r2SCAN with HSE06 band edges predicts that N at the S position in orthorhombic thorium sulfide (Th2S5) (No. 60) (site 8d at 0.1 0.4 0.15) (remark: further charges may be stable) has a unpaired electrons (charge 0) of 1 and a unpaired electrons (charge -1) of 0.00. RPA@r2SCAN gives monoclinic titanium tungsten tantalum carbide (TiW2TaC4) (No. 12) an energy of formation of -0.4 eV/atom. r2SCAN with HSE06 band edges gives the Ga vacancy in rhombohedral CdGa4As4Se (No. 160) (site 3a at 0 0 0.2) (remark: further charges may be stable) a transition level above valence band (+1/-2) of 0.39 eV, a transition level below conduction band (+1/-2) of 0.72 eV, a transition level above valence band (-2/-3) of 0.75 eV and a transition level below conduction band (-2/-3) of 0.36 eV. r2SCAN+rVV10 predicts that monoclinic La3Ge3Br2 (No. 12) has an energy of formation of -1.4 eV/atom. r2SCAN meta-GGA gives a neutral Eu vacancy in LiEu4B3N6 (Im-3m) (Eu-rich) a unrelaxed formation energy of 3.07 eV and a change of net moment of -9 μB. HSE06+SOC gives holes in LiP5 (Pna21) a highest power factor over relaxation time (300 K) of 12 ×10¹⁰ W/(m K² s), a highest power factor over relaxation time (600 K) of 25 ×10¹⁰ W/(m K² s) and a highest power factor over relaxation time (900 K) of 35 ×10¹⁰ W/(m K² s). r2SCAN meta-GGA predicts that orthorhombic Y2Pd5Au intermetallic (No. 55) has an interband ε2 (0.5 eV) of 3.5, an interband ε2 (0.75 eV) of 1.4, an interband ε2 (1 eV) of 2.6, an interband ε2 (1.25 eV) of 7.6, an interband ε2 (1.5 eV) of 13 and an interband ε2 (2 eV) of 27. r2SCAN+rVV10 with HSE06 band edges predicts that Co2Al9 (001) deposited on Cu2O (110), lattice match 3 (remark: this method failed a lab check: a barrier's change between two metals on one substrate) has an electron barrier of 0.700 eV and a hole barrier of 1.25 eV. r2SCAN meta-GGA predicts that RuSn2 (I4/mcm) has an energy of formation of -0.1 eV/atom. r2SCAN meta-GGA gives monoclinic Ca2MgSi2O7 (dicalcium magnesium disilicate) (No. 14) a highest polar longitudinal frequency of 1064 cm-1. r2SCAN+rVV10 predicts that the (110) surface of clinopyroxene MgGeO3 (C2/c) (remark: about 0.3 eV less on a face of like energy) has a surface semilocal electron affinity of 3.96 eV and a surface semilocal ionisation energy of 7.33 eV. r2SCAN meta-GGA gives hexagonal cobalt iridium germanide (CoIr3Ge2) (No. 187) (at 2 GPa) a change in volume of -0.720 %.